Simulation summary

DFT-r2SCAN predicts that IrOsSc2 [Fm-3m] has a net moment of 0.00 μB/formula unit. r2SCAN+U+rVV10 predicts that MnGeBr4 [C2/m] has a net moment of 0.00 μB/formula unit. DFT-HSE06 predicts that CuKTe [P63/mmc] has a net moment of 0.00 μB/formula unit. r2SCAN+U gives K2NiCO7P [P21/m] a net moment of 0.00 μB/formula unit. DFT-r2SCAN gives L21 GaTiCo2 (remark: in its own antiferromagnetic order) a net moment of 0.00 μB/formula unit. DFT-r2SCAN predicts that SrGe2S5 [Fdd2] has a net moment of 0.00 μB/formula unit. DFT-r2SCAN gives Ba4PtGa2 [R-3m] a net moment of 0.00 μB/formula unit. DFT-r2SCAN gives SnLa2 [Pnma] a net moment of 0.00 μB/formula unit.